crystal & symmetry & functional & result \\
\hline
AcHBrCl & R3m & r²SCAN+rVV10 & electrons per atom (filled shells, Ac 6d) 1.7; electrons per atom (filled shells, Ac 5f) 0.4; band centre from the valence band top (filled shells, Ac 5f) -1.01 eV; electrons per atom (filled shells, H 1s) 1.1; band centre from the valence band top (filled shells, H 1s) -0.56 eV; electrons per atom (filled shells, Br 4p) 5.3 \\
SrMnF4 & Cmc21 & r²SCAN+U & electrons per atom (filled shells, Mn 3d) 5.2; band centre from the valence band top (filled shells, Mn 3d) -1.65 eV; electrons per atom (filled shells, F 2p) 5.8; band centre from the valence band top (filled shells, F 2p) -4.15 eV \\